DFT results

formula	symmetry	case	method	binding energy of one added C atom [eV]	volume that one added C atom takes up [Å³]	change of the cell's net moment with one C atom added [μB]
Pt5Te4	P21/c, no. 14	C at an interstitial site	r²SCAN	-3.27	14.5	0.00